Computed values

r2SCAN meta-GGA predicts that Zr3ZnO [Imma] has a cell volume per atom of 17.1 Å^3/atom.

r2SCAN+U predicts that MgCrF6 [R-3] (at 300 K) has a 50% quantile of the κL-weighted phonon frequency distribution of 79 cm⁻¹ and a 90% quantile of the κL-weighted phonon frequency distribution of 298 cm⁻¹.

DFT (PBEsol) gives Cs₂Li₄Br₅Cl [I4̄2m, tetragonal] a wavenumber of the lowest-lying optical phonon at the Brillouin zone centre (negative if imaginary) of 46.40 cm⁻¹, a relative permittivity εr (electronic contribution, averaged over directions) of 2.977, a mean long-wavelength refractive index of 1.725 and a ne − no of -0.004.

r2SCAN meta-GGA predicts that Sr3Au8Sn3 [Pnnm] has a density of 11.16 g cm⁻³, an energy relative to competing phases of -5 meV per atom, a cohesive energy of 3.64 eV atom⁻¹ and a Fermi-level density of states of 0.30 per eV per atom.

DFT-LDA predicts that L21 MnIr₂Si has a calculated band gap Eg of 0.00 eV.

HSE06 hybrid DFT predicts that Y₂GeBr₂ [R3̄m, rhombohedral] has a calculated energy band gap of an isolated layer of 0.59 eV.

r2SCAN meta-GGA gives HfIrAl₅ [P4/mmm, tetragonal] a plasma energy ħω_p of 5.43 eV, a Fermi velocity vF (rms) of 7.89 ×10⁵ m/s, a ρ·λ of 13.6 ×10⁻¹⁶ Ω m², a min. plasma freq. of 4.19 eV, an ωp,max of 5.95 eV and a product of resistivity and electron mean free path along the most favourable axis of 11.4 ×10⁻¹⁶ Ω m².

r2SCAN meta-GGA gives Ag₆Se₂F [C2/m, monoclinic] an average interband dielectric loss factor ε″ over the 800–2500 nm band of 5.7.